Simulation summary

cerium cobalt germanide Ce<sub>2</sub>CoGe in No. 11; r2SCAN; energy above hull 40 meV/atom; cohesive energy 4.69 eV/atom; states at Fermi level 1.06 per eV per atom; unenhanced Sommerfeld coefficient 10.00 mJ/(mol K²); density 7.71 g/cm³
Si<sub>0.52</sub>Ge<sub>0.34</sub>Al<sub>0.14</sub>O<sub>1.93</sub> glass; r²SCAN+rVV10 (remark: a learned potential made the glass); vibrational entropy at 300 K 1.91 k_B per atom; zero-point energy 94.1 meV/atom
Ta3Pd in Pm-3n; PBEsol; lowest optical phonon at the zone centre (negative if imaginary) 83.23 cm⁻¹; mean linear thermal expansion coefficient at 300 K 6.288 10⁻⁶/K; mean Grüneisen parameter at 300 K 1.748; heat capacity at constant pressure at 300 K 99.92 J/(mol K); entropy at 298.15 K 157.68 J/(mol K)
FeNi14Pd in Amm2; r2SCAN; energy above hull 51 meV/atom; cohesive energy 4.61 eV/atom; states at Fermi level 1.06 per eV per atom; unenhanced Sommerfeld coefficient 39.8 mJ/(mol K²); density 9.31 g/cm³
Bi2Ti2O7 in P21, temperature: 300; PET-MAD, anharmonic (SCPH), at 300 K, on a structure that the potential relaxed and DFT didn't; volume at 300 K by SCPH in a learned potential 12.88 Å³ per atom; vibrational entropy at 300 K by SCPH in a learned potential 248 J/(mol K)
orthorhombic Mo<sub>3</sub>Ta<sub>3</sub>B<sub>4</sub> in Amm2, No. 38; r2SCAN; energy above hull 14 meV/atom; cohesive energy 7.22 eV/atom; states at Fermi level 0.34 per eV per atom; unenhanced Sommerfeld coefficient 8.1 mJ/(mol K²); density 12.16 g/cm³; formation energy with spin-orbit coupling -0.669 eV/atom
orthorhombic GdBO<sub>3</sub> (gadolinium borate) in Pnma, No. 62; a learned potential, harmonic, at constant volume, without any electrons' part, on a structure that the potential relaxed and DFT didn't; harmonic heat capacity at 298 K by a learned potential 82.0 J/(mol K)
cubic ScCa<sub>6</sub>S<sub>8</sub> in Fm-3m, No. 225; r2SCAN; energy above hull 91 meV/atom; cohesive energy 4.92 eV/atom; states at Fermi level 0.52 per eV per atom; unenhanced Sommerfeld coefficient 18.3 mJ/(mol K²); density 2.50 g/cm³